DFT results

We ran r²SCAN on LaNi4In intermetallic (space group Cmmm) and found that its unit-cell volume is 189.8 Å³, its number of formula units Z is 2 and its volume per atom is 15.82 Å³.
When Ga2AlP3 (space group I-4m2) is calculated with GFN1-xTB (tight binding), the unit-cell volume is 265.2 Å³, the number of atoms in the cell is 12 and the volume per atom is 22.10 Å³.
We ran HSE06+D3 on AsSe2 (space group C2) and found that its unit-cell volume (24 atoms) is 662.8 Å³ and its volume per atom is 27.62 Å³.
When Ba5Ta4O15 (space group P-3m1) is calculated with r2SCAN+rVV10, the unit-cell volume is 340.8 Å³, the number of formula units Z is 1 and the volume per atom is 14.20 Å³.
We ran r²SCAN on the europium osmium aluminum silicide EuOs4Al2Si2 (space group I4/mmm) and found that its unit-cell volume (18 atoms) is 281.2 Å³ and its volume per atom is 15.62 Å³.
When the mercury iron sulfide HgFe2S4 (space group Fd-3m) is calculated with GGA-PBEsol, the unit-cell volume is 941.2 Å³ and the number of formula units Z is 8.
We ran PET-OMat-S (machine-learned potential) on the titanium iridium oxide TiIrO3 (space group R-3) and found that its unit-cell volume (hexagonal axes, 30 atoms) is 330.4 Å³.
When Ta2NbPb intermetallic (space group P4/nmm) is calculated with r2SCAN+rVV10, the unit-cell volume (Z = 2) is 166.0 Å³ and the volume per atom is 20.75 Å³.
When K2ZnP4O12 (space group Cc) is calculated with r²SCAN, the unit-cell volume (76 atoms) is 1037 Å³.
We ran PBEsol+D3(BJ) on BaSi6N8 (space group Imm2) and found that its unit-cell volume (30 atoms) is 355.3 Å³.
When Ni2MnTl intermetallic (space group Fm-3m) is calculated with WC, the unit-cell volume is 219.8 Å³, the number of atoms in the cell is 16 and the volume per atom is 13.74 Å³.
When Pd12AlCd3 intermetallic (space group Im-3m) is calculated with GGA-PBEsol, the unit-cell volume is 486.5 Å³ and the number of atoms in the cell is 32.
When WMoSi4 (space group Cmmm) is calculated with GGA-PBEsol, the unit-cell volume (12 atoms) is 159.8 Å³.
We ran BEEF-vdW on Cd3Be2Se4Te (space group R3m) and found that its unit-cell volume (hexagonal axes, 30 atoms) is 787.8 Å³.
When the potassium silver zirconium selenide KAg3ZrSe4 (space group P-43m) is calculated with LAK, the unit-cell volume (Z = 1) is 288.2 Å³.
We ran MACE-MPA-0+D3(BJ) (machine-learned potential) on Ga2AsN (space group Cm) and found that its unit-cell volume (Z = 6) is 390.6 Å³ and its volume per atom is 16.27 Å³.
We ran r²SCAN on InAu2SbBi2 (space group R3m) and found that its unit-cell volume (hexagonal axes, Z = 3) is 489.3 Å³.
When Cd2STe (space group R3m) is calculated with GGA-PBEsol, the unit-cell volume (hexagonal axes) is 702.5 Å³ and the number of formula units Z is 6.
We ran r²SCAN on TaCoIr6 intermetallic (space group Fm-3m) and found that its unit-cell volume is 457.0 Å³ and its number of formula units Z is 4.
When Mg6Se5O (space group P31m) is calculated with r²SCAN, the unit-cell volume (Z = 1) is 276.0 Å³.
We ran GGA-PBE on the cadmium lead selenide Cd3PbSe4 (space group Pm-3m) and found that its unit-cell volume is 202.2 Å³ and its number of atoms in the cell is 8.
We ran LDA on the magnesium platinum silicide MgPtSi (space group F-43m) and found that its unit-cell volume (Z = 4) is 204.2 Å³ and its volume per atom is 17.01 Å³.
When In2BPAs2 (space group Imm2) is calculated with SevenNet-l3i5 (machine-learned potential), the unit-cell volume is 267.8 Å³ and the number of atoms in the cell is 12.
We ran r2SCAN+rVV10 on TlGa3(BO3)4 (space group P2/c) and found that its unit-cell volume is 368.0 Å³ and its number of formula units Z is 2.